Calculated properties

r2SCAN run on Cu₉Al₃Ge (P6₃/m) finished: total magnetic moment = 0.00 μB per formula unit
PBEsol run on Cs₂MnI₆ (Fm3̄m) finished: total magnetic moment = 3.07 μB per formula unit
r2SCAN run on NaNbF₅ (C2/c) finished: total magnetic moment = 1.00 μB per formula unit
LDA run on TiCo2Se3 (P21/m) (remark: other calculations of this phase find no net moment) finished: total magnetic moment = 3.50 μB per formula unit
r2SCAN run on Sc₃Zr₃Ni₂H (Cm) (remark: the magnetic order is undecided) finished: total magnetic moment = 0.71 μB per formula unit
HSE06 run on FePd8Cu2 (C2/m) finished: total magnetic moment = 5.83 μB per formula unit
PW91 run on TiMnS₄ (P2₁/c) (remark: another spin order may be lower) finished: total magnetic moment = 2.11 μB per formula unit
PBE0 run on CsNaLiAlO₃ (C2/m) finished: total magnetic moment = 0.00 μB per formula unit
optB88-vdW run on FeMn3Te4 (C2/m) (remark: another spin order may be lower) finished: total magnetic moment = 1.06 μB per formula unit
r2SCAN run on RbKBa₃Fe₄WO₁₃ (P6₃mc) finished: total magnetic moment = 0.00 μB per formula unit
rVV10 run on NbMn2Te6 (C2/m) (remark: another spin order may be lower) finished: total magnetic moment = 4.10 μB per formula unit
PBE run on Mn2AlAs (P21) (remark: another spin order may be lower) finished: total magnetic moment = 3.92 μB per formula unit